Computed values

| Compound | Space group | Case | Functional | PBE decomposition energy E_d (compound minus competing-phase mixture) [meV atom⁻¹] |
|---|---|---|---|---|
| PbLuO2F | Pnma | compare: mixture | PBE against the same mixture | 38 |
| LiPtAl₂ | Fm3̄m, No. 225 | compare: mixture | PBE against the same mixture | -19 |
| Zn(OH)₂·2H₂O | C2, No. 5 | compare: mixture | PBE against the same mixture | 27 |
| BaGe(BO₃)₂ | R3̄, No. 148 | compare: mixture | PBE against the same mixture | 34 |
| CeOs₃B₂ | P6/mmm, No. 191 | compare: mixture | PBE against the same mixture | 28 |
| SrNi₅Sb₃ | Cmcm, No. 63 | compare: mixture | PBE against the same mixture | -16 |
| La₂O₂I | P4/nmm, No. 129 | compare: mixture | PBE against the same mixture | 1 |